Calculated properties

Task: estimate the r2SCAN result for TaN$_{2}$ (C2/m, No. 12).
Answer: unit cell volume 2140 Å³ and number of formula units Z 48

Q: What does SevenNet-l3i5 (machine-learned potential) give for KSrSb (F-43m)?
A: The conventional cell volume (12 atoms) is 524.3 Å³.

Q: What does r2SCAN+rVV10 give for Sb$_{3}$AsTe$_{6}$ (P2$_{1}$/m, No. 11)?
A: The unit cell volume (Z = 2) is 672.2 Å³ and the volume per atom is 33.61 Å³.

Task: estimate the r2SCAN+rVV10 result for Na$_{3}$LuCl$_{6}$ (R$\bar{3}$, No. 148).
Answer: unit cell volume (hexagonal axes) 758.1 Å³ and number of formula units Z 3

Task: estimate the PET-MAD-S 1.6 (machine-learned potential) result for GeHf$_{5}$N$_{8}$ (I$\bar{4}$, No. 82).
Answer: unit-cell volume 361.3 Å³, number of atoms in the cell 28 and volume per atom 12.90 Å³

Task: estimate the r2SCAN result for In$_{2}$Al$_{5}$Sb$_{7}$ (I$\bar{4}$m2, No. 119).
Answer: unit-cell volume (28 atoms) 867.7 Å³

Q: What does SevenNet-l3i5+D3(BJ) (machine-learned potential) give for rock-salt BaO (Fm$\bar{3}$m, No. 225)?
A: The volume of the unit cell (8 atoms) is 172.7 Å³.

Q: What does WC give for Sn3P2Se6 (P-3)?
A: The unit-cell volume (11 atoms) is 290.2 Å³.

Task: estimate the MS2 result for hcp Pt (P63/mmc).
Answer: volume of the unit cell 30.05 Å³ and number of atoms in the cell 2

Q: What does PET-OMat-S (machine-learned potential) give for Ti6GaSb (Pm-3)?
A: The unit-cell volume (Z = 1) is 136.8 Å³.

Task: estimate the r2SCAN+D3(BJ) result for Ti$_{3}$SeTe$_{5}$ (P3m1, No. 156).
Answer: volume of the unit cell (Z = 1) 235.8 Å³

Q: What does r2SCAN+U give for LaFeSiO$_{5}$ (C2/c, No. 15)?
A: The cell volume is 390.4 Å³ and the number of atoms in the cell is 32.

Q: What does PBEsol give for La3NiIr2 (Pnma)?
A: The volume of the conventional unit cell (Z = 4) is 550.3 Å³.

Q: What does PBEsol give for tetragonal lead praseodymium scandium oxide PbPr₂Sc₂O₇ (I4/mmm)?
A: The conventional cell volume (24 atoms) is 329.8 Å³.

Q: What does r2SCAN give for Ca$_{2}$Ag$_{2}$Zn (C2/m, No. 12)?
A: The unit-cell volume (10 atoms) is 236.8 Å³.

Task: estimate the LAK result for SrZn$_{5}$P$_{4}$ (I$\bar{4}$m2, No. 119).
Answer: conventional cell volume (Z = 2) 395.2 Å³ and volume per atom 19.76 Å³